Calculations on TbPd4Au3 (I4/mmm, no. 139) with DFT (r2SCAN) yield a unit cell volume (Z = 2) of 271.7 Å³. Calculations on Ni4AgSb (C2/m) with SOGGA11 yield a unit cell volume (Z = 2) of 171.9 Å³. With DFT (r2SCAN), we obtain for argentic fluoride (I4/mcm, no. 140) a unit cell volume (24 atoms) of 331.4 Å³ and a volume per atom of 13.81 Å³. With vdW-DF3-opt2, we obtain for LaAuCdSb2 (P3m1) a unit cell volume of 148.0 Å³ and a number of atoms in the cell of 5. With SevenNet-0 (machine-learned potential), we obtain for Ge5Si3 (Cm, no. 8) a unit cell volume of 358.2 Å³ and a number of formula units Z of 2. Calculations on RbPuSbO6 (Imma, no. 74) with DFT (r2SCAN) yield a unit cell volume of 602.3 Å³ and a number of atoms in the cell of 36. With DFT (r2SCAN), we obtain for potassium lithium tungstate (P6_3, no. 173) a unit cell volume (Z = 2) of 244.6 Å³. Calculations on Tl3TaS4 (I-43m, no. 217) with DFT (r2SCAN) yield a unit cell volume of 465.0 Å³ and a number of formula units Z of 2. With SevenNet-0 (machine-learned potential), we obtain for La2RuAlO6 (P4/mmm, no. 123) a unit cell volume of 118.8 Å³, a number of formula units Z of 1 and a volume per atom of 11.88 Å³. Calculations on CaNiSi2 (Cmcm, no. 63) with TM yield a unit cell volume of 261.7 Å³ and a number of atoms in the cell of 16. With hybrid DFT (HSE06), we obtain for Ag3Cu5 (Cmmm, no. 65) a unit cell volume (16 atoms) of 227.4 Å³. With PET-OMAD-S (machine-learned potential), we obtain for antifluorite diiridium phosphide a unit cell volume of 169.6 Å³ and a number of atoms in the cell of 12. With DFT (r2SCAN), we obtain for hexagonal yttrium monoaluminate (P6_3/mmc, no. 194) a unit cell volume of 117.6 Å³ and a number of formula units Z of 2. With MACE-MPA-0 (machine-learned potential), we obtain for SrBaTi2O6 (Fm-3m, no. 225) a unit cell volume of 508.0 Å³, a number of formula units Z of 4 and a volume per atom of 12.70 Å³. Calculations on HfCu4Cd (F-43m, no. 216) with hybrid DFT (HSE06) yield a unit cell volume (Z = 4) of 347.9 Å³. Calculations on Ba2RhTaO6 (Fm-3m, no. 225) with WC yield a unit cell volume (40 atoms) of 524.7 Å³ and a volume per atom of 13.12 Å³. With hybrid DFT (HSE06), we obtain for ordered In0.25Al0.75Sb0.25As0.75 (P1, no. 1) a unit cell volume of 411.7 Å³ and a number of atoms in the cell of 16. Calculations on Ca4Pd (Pm-3m, no. 221) with DFT (PBEsol) yield a unit cell volume of 176.9 Å³, a number of atoms in the cell of 5 and a volume per atom of 35.39 Å³. Calculations on Be2Cd2Se3S (Cm, no. 8) with PET-MAD-S 1.6+D3(BJ) (machine-learned potential) yield a unit cell volume of 336.7 Å³ and a number of formula units Z of 2. With DFT (PBEsol), we obtain for ScAuZnAl (F-43m, no. 216) a unit cell volume of 265.0 Å³ and a number of atoms in the cell of 16. With DFT (r2SCAN), we obtain for MgTa3N4 (P-3m1, no. 164) a unit cell volume of 83.52 Å³, a number of atoms in the cell of 8 and a volume per atom of 10.44 Å³. Calculations on Ti2Co2Ag (P4/mbm, no. 127) with DFT (r2SCAN) yield a unit cell volume (10 atoms) of 137.6 Å³. With TM, we obtain for ordered MgSe0.4Te0.6 (I-4m2, no. 119) a unit cell volume of 600.7 Å³, a number of atoms in the cell of 20 and a volume per atom of 30.03 Å³. Calculations on InBN2 (P-4m2, no. 115) with DFT (PBE) yield a unit cell volume of 40.52 Å³, a number of formula units Z of 1 and a volume per atom of 10.13 Å³. Calculations on CaLaNi2Si4 (Amm2, no. 38) with OFR2 yield a unit cell volume of 274.1 Å³, a number of formula units Z of 2 and a volume per atom of 17.13 Å³. Calculations on fcc elemental iron (Fm-3m, no. 225) with DFT (PBE) (remark: not the ground state) yield a unit cell volume (4 atoms) of 42.75 Å³. Calculations on LaNdPt2CdSnGe2 (Immm) with DFT (PBEsol) yield a unit cell volume (32 atoms) of 695.4 Å³. With r2SCAN+SOC, we obtain for Cd2HfZn3 (P4/mmm, no. 123) a unit cell volume of 105.7 Å³ and a number of formula units Z of 1. With DFT (r2SCAN), we obtain for SnV2Br6 (P222_1, no. 17) a unit cell volume of 551.9 Å³ and a number of atoms in the cell of 18. Calculations on Sc2Ga2AlN5 (R3m, no. 160) with DFT (r2SCAN) yield a unit cell volume (hexagonal axes) of 298.7 Å³ and a number of formula units Z of 3. With r2SCAN+rVV10, we obtain for Lu2ZnS4 (P-3m1) a unit cell volume (Z = 10) of 1554 Å³. Calculations on Sr2SeO (P4/mmm, no. 123) with WC yield a unit cell volume of 96.99 Å³, a number of atoms in the cell of 4 and a volume per atom of 24.25 Å³.